Computed values

Task: estimate the r2SCAN with HSE06 band edges result for a Si_Sb center in trigonal Mg4Sb2O9 [#165] (remark: further charges may be stable).
Answer: zero-phonon energy for electron capture at a centre of charge 0 2.63 eV, relaxation energy for electron capture in charge state 0 1.31 eV, average phonon energy for electron capture in charge state 0 64 meV, lower-bound estimate of the Huang–Rhys parameter S for electron trapping in charge state 0 20.5, classical CC-diagram barrier to nonradiative electron trapping by a defect of charge 0 0.34 eV and luminescence band maximum for radiative capture of an electron by the defect with charge 0 1.32 eV

Task: estimate the r2SCAN+rVV10 with HSE06 band edges result for Cl on S's site in Tl3SbS3 [R3m].
Answer: 0–0 transition energy for hole capture starting from charge state 0 1.55 eV, reorganisation energy λ for hole capture by a centre of charge 0 0.45 eV, average vibrational quantum for hole capture by a center of charge 0 19 meV, lower bound to the Huang-Rhys S factor for hole capture at a centre in charge state 0 23.5, classical hole capture barrier (q = 0) 0.66 eV and emission peak energy for radiative hole capture in charge state 0 1.10 eV

Task: estimate the r2SCAN with HSE06 band edges result for a v_Sr center in monoclinic SrAl4O7 (strontium dialuminate) [#15] (remark: further charges may be stable).
Answer: zero-phonon energy for electron capture at a centre of charge -1 3.99 eV, relaxation energy for electron capture in charge state -1 1.12 eV, average phonon energy for electron capture in charge state -1 78 meV, lower-bound estimate of the Huang–Rhys parameter S for electron trapping in charge state -1 14.4, classical CC-diagram barrier to nonradiative electron trapping by a defect of charge -1 1.84 eV and luminescence band maximum for radiative capture of an electron by the defect with charge -1 2.87 eV

Q: What does r2SCAN with HSE06 band edges give for a C_N center in tetragonal MgGa2GeN4 [#121]?
A: The 0–0 transition energy for hole capture starting from charge state -1 is 1.81 eV, the reorganisation energy λ for hole capture by a centre of charge -1 is 0.55 eV, the average vibrational quantum for hole capture by a center of charge -1 is 61 meV, the lower bound to the Huang-Rhys S factor for hole capture at a centre in charge state -1 is 9.0, the classical hole capture barrier (q = -1) is 0.72 eV and the emission peak energy for radiative hole capture in charge state -1 is 1.26 eV.